Simulation summary

## CaZn5Ga2 (space group Immm)
r²SCAN results
quadrupole coupling size (Ga): 9.05 MHz
highest NQR line (Ga): 4.64 MHz

## orthorhombic Sr2Au3Bi (space group Pmmn)
r²SCAN results
density: 9.78 g/cm³
energy above competing phases: 43 meV/atom
cohesive energy: 3.47 eV/atom
states at Fermi level: 0.30 per eV per atom